[PBEsol] ScHfN₂ (R3̄m): square-wire resistivity ρ (w = 8 nm, T = 300 K, SOC included) = 23.9 μΩ·cm